Computed values

- LaMg3Al8 (P3m1): r2SCAN meta-GGA ⟨q<sub>Bader</sub>⟩(La) 0.99 e, ⟨q<sub>Bader</sub>⟩(Mg) 1.50 e, ⟨q<sub>Bader</sub>⟩(Al) -0.69 e
- BaSrNi (P2<sub>1</sub>/m): r2SCAN+rVV10 magnitude of e²qQ/h at the Sr site 32.4 MHz, highest zero-field quadrupole resonance frequency of the Sr nuclei 5.23 MHz, V<sub>zz</sub> at the Ni nucleus -1.52 ×10²¹ V/m², quadrupole asymmetry parameter for nickel 0.79, magnitude of e²qQ/h at the Ni site 5.95 MHz, highest zero-field quadrupole resonance frequency of the Ni nuclei 3.27 MHz
- gallium telluride (R3m), conduction electrons: r2SCAN + SOC (remark: The undoped crystal's own electrons and holes change the coefficient by 10 μV/K or more up to 10¹⁸ per cm³ at 600 K and up to 10¹⁹ at 900 K, and the second set's often at heavier doping and lower temperature too. Those values hang on the gap, and on giving electrons and holes the same relaxation time. r2SCAN usually makes a gap too narrow. HSE06 gives these bands a gap of 0.87 eV) peak τ-scaled power factor σS²/τ at 300 K 7.8 ×10¹⁰ W/(m K² s), peak τ-scaled power factor σS²/τ at 600 K 22 ×10¹⁰ W/(m K² s), peak τ-scaled power factor σS²/τ at 900 K 44 ×10¹⁰ W/(m K² s)
- rhombohedral KHoS<sub>2</sub> (10-14) grown on tetragonal CuAlTe<sub>2</sub> (110): r2SCAN+rVV10 work of separation 0.44 J/m^2, shortest film–substrate distance 2.31 Å, potential step due to the interface dipole -1.91 eV
- Zn<sub>6</sub>Se<sub>2</sub>TeS<sub>3</sub> (P1): DFT (PBEsol) bulk modulus K 68 GPa
- indium gallium zinc oxide (R3m), Ca on the In site, Δμ at the growth limit of lowest defect ΔH<sub>f</sub>: r2SCAN with HSE06 band edges (remark: further charges may be stable) formation energy at the VBM for charge state +1 2.48 eV, formation energy at the VBM for charge state 0 2.05 eV, formation energy at the VBM for charge state -1 2.70 eV
- junction between InP<sub>0.125</sub>Sb<sub>0.875</sub> and Cd<sub>0.875</sub>Mg<sub>0.125</sub>S<sub>0.1875</sub>Te<sub>0.8125</sub>, strained to InP<sub>0.125</sub>Sb<sub>0.875</sub> (110): HSE06 + SOC (remark: this method failed a lab check: barrier for electrons) CBO (Cd<sub>0.875</sub>Mg<sub>0.125</sub>S<sub>0.1875</sub>Te<sub>0.8125</sub> − InP<sub>0.125</sub>Sb<sub>0.875</sub>) 0.387 eV
- C<sub>32</sub>H<sub>28</sub>F<sub>6</sub>N<sub>8</sub>O<sub>4</sub>Zn (P-1), F monovacancy, 2i position, fractional coordinates 0.5, 1.0, 0.66: HSE06 hybrid DFT charge-state transition level (+/0) referenced to the VBM 1.16 eV, charge-state transition level (+/0) under the CBM 4.11 eV, charge-state transition level (0/−) referenced to the VBM 3.83 eV, charge-state transition level (0/−) under the CBM 1.44 eV
- CaY<sub>4</sub>Te<sub>5</sub> (I4/m): HSE06 hybrid DFT calculated bandgap 0.00 eV
- phosphorus tetroxide (C2/c): r2SCAN+rVV10 ⟨q<sub>Bader</sub>⟩(P) 3.10 e, ⟨q<sub>Bader</sub>⟩(O) -1.55 e
- Co<sub>4</sub>IrS<sub>8</sub> (C2/m): r2SCAN meta-GGA plasma frequency 0.61 eV, Fermi velocity v<sub>F</sub> (rms) 1.67 ×10⁵ m/s, figure of merit ρ<sub>0λ</sub> 265 ×10⁻¹⁶ Ω m², ħω_p,min 0.56 eV, maximum Drude plasma frequency 0.65 eV, ρ × λ (best axis) 241 ×10⁻¹⁶ Ω m²
- C<sub>7</sub>H<sub>6</sub>N<sub>4</sub>Zn (C2/c): r2SCAN+rVV10 zinc 3d occupation number per atom 9.9, centroid of the occupied Zn 3d PDOS (E<sub>VBM</sub> = 0) -5.12 eV, carbon 2p occupation number per atom 2.8, centroid of the occupied C 2p PDOS (E<sub>VBM</sub> = 0) -4.63 eV, nitrogen 2p occupation number per atom 3.5, centroid of the occupied N 2p PDOS (E<sub>VBM</sub> = 0) -4.28 eV
- Li2AgCrF8 (Cmmm): r2SCAN+U shifted to the HSE06 gap long-wavelength refractive index 1.71, optical dielectric constant 2.93, real refractive index (589 nm) 1.79, long-wavelength birefringence 0.323, 589 nm birefringence 0.443, direct absorption edge (α = 1 μm⁻¹) 3.06 eV
- NbCrNi6 (Pmm2): r2SCAN meta-GGA (remark: metallic, and in good metals electrons carry most of the heat) bulk/shear modulus ratio 2.49, longitudinal wave speed c<sub>L</sub> 6.03 km/s, speed of sound (transverse waves) 3.08 km/s, mean sound velocity v<sub>m</sub> 3.45 km/s, characteristic Debye temperature Θ 455 K, glass limit of κ<sub>lat</sub> 1.3 W/mK
- YBiO<sub>2</sub>S (P3m1): r2SCAN meta-GGA maximum Pockels coefficient r<sub>max</sub> 9.84 pm/V, maximum n³r 165 pm/V, max. EO figure of merit n³r/ε<sub>r</sub> (ε<sub>r</sub> parallel to the field) 5.81 pm/V
- Zr3NiIr2Al3 (P-62m): r2SCAN meta-GGA ⟨V<sub>Bader</sub>⟩(Zr) 13.5 Å^3, ⟨V<sub>Bader</sub>⟩(Ni) 25.0 Å^3, ⟨V<sub>Bader</sub>⟩(Ir) 28.7 Å^3, ⟨V<sub>Bader</sub>⟩(Al) 9.5 Å^3
- Ca<sub>4</sub>MgIn<sub>3</sub> (R-3m): r2SCAN meta-GGA DOS at the Fermi level 0.44 per eV per atom
- Tl<sub>2</sub>K<sub>2</sub>SeS (P2<sub>1</sub>/c), 2/2 superlattice: PET-OMat-S (machine-learned potential) cell volume per atom 33.8 Å^3/atom
- Sn3Ge2C (I-4m2): DFT (PBEsol) cell volume per atom 23.9 Å^3/atom
- Sr<sub>2</sub>Zn<sub>2</sub>O<sub>2</sub>SeS (P3m1), Fe on the Zn site, Wyckoff 1c, x = 2/3, y = 1/3, z = 0.26: r2SCAN with HSE06 band edges PL FWHM (300 K, electron capture, initial charge +1) 0.44 eV
- RhAu2Zn2 (Cmmm): r2SCAN meta-GGA color coordinate L* 82, CIELAB a* 2, yellowness (b*) 9, chroma C* 9
- SrCaSSe (R3m): r2SCAN+D3(BJ)-ATM (remark: without LO-TO splitting) top zone-centre optical mode 240 cm^-1
- Ba<sub>4</sub>AgAuO<sub>6</sub> (Cmcm): r2SCAN meta-GGA optical dielectric constant 4.96, vibrational part of the static dielectric constant 11.5, optical index n 2.23, double refraction 0.065, below-bandgap Fresnel reflectance 0.145, electronic polarizability volume 29.9 Å³ per formula unit
- potassium stannate(121) surface (Pnma): r2SCAN meta-GGA E<sub>surf</sub> 0.57 J/m^2
- C<sub>8</sub>H<sub>15</sub>NO<sub>6</sub> (P1): r2SCAN+rVV10 ΔE<sub>hull</sub> 116 meV per atom, cohesive energy 4.53 eV/atom, ρ 1.47 g/cm³
- HfTi<sub>2</sub>Hg<sub>4</sub> (I4/mmm): r2SCAN meta-GGA max. atomic moment 1.06 μ_B, magnetisation μ<sub>0M</sub> 0.00 T, absolute value of the spin polarization at E<sub>F</sub> 0.00 %, energy advantage of parallel spin alignment over the best alternative arrangement -8 meV per magnetic atom
- monolayer BiOI on Pt3Sn(111): r2SCAN+rVV10 with HSE06 band edges (remark: this method failed a lab check: a barrier's change between two contacts, against spectra) barrier height Φ<sub>Bp</sub> 2.01 eV
- Pb2Sn2S3Se (P4mm): DFT (PBEsol) cell volume per atom 25.4 Å^3/atom
- CsYCuBr<sub>6</sub> (P1): r2SCAN+rVV10 calculated bandgap 0.74 eV
- Cu<sub>2</sub>InGaS<sub>4</sub> (I-42m), valence-band holes: r2SCAN + SOC (remark: The undoped crystal's own electrons and holes change the coefficient by 10 μV/K or more up to 10¹⁸ per cm³ at 600 K and up to 10¹⁹ at 900 K, and the second set's often at heavier doping and lower temperature too. Those values, of which some even have their sign reversed, hang on the gap, and on giving electrons and holes the same relaxation time. r2SCAN usually makes a gap too narrow. HSE06 gives these bands a gap of 1.42 eV) peak τ-scaled power factor σS²/τ at 300 K 14 ×10¹⁰ W/(m K² s), peak τ-scaled power factor σS²/τ at 600 K 44 ×10¹⁰ W/(m K² s), peak τ-scaled power factor σS²/τ at 900 K 72 ×10¹⁰ W/(m K² s)
- Ca<sub>2</sub>NbN<sub>3</sub>(11-1) surface (C2/c), outermost layer half a plane of Ca<sub>2</sub>N<sub>2</sub>, subsurface CaNb: r2SCAN meta-GGA E<sub>surf</sub> 1.09 J/m^2
- HfNiRhAu (Pmmm): r2SCAN meta-GGA real part of the dielectric constant at a wavelength of 633 nm 17, absorptive part ε<sub>2</sub> of the complex permittivity for 633 nm light 38